Formula  Symmetry  Theory  Remark  Net magnetic moment [μB/formula unit]
Hf2GeSi  Amm2, No. 38  r²SCAN  -  0.00
Rb3CaNi2F9  P-3m1  r2SCAN+U  -  0.00
GeNbS4  Pm, No. 6  r²SCAN  -  0.00
MgFe2O3  C2/m, No. 12  r2SCAN+rVV10  not the ground state  0.00
Zr10Sn7  P-31m, No. 162  r2SCAN+rVV10  -  0.00
CrMoCl6  P-62m, No. 189  r2SCAN+U  -  0.00
TiCr2O6  P42/mnm, No. 136  PBE+U  -  4.00
cubic elpasolite Cs2KMnF6  -  AM05  -  4.0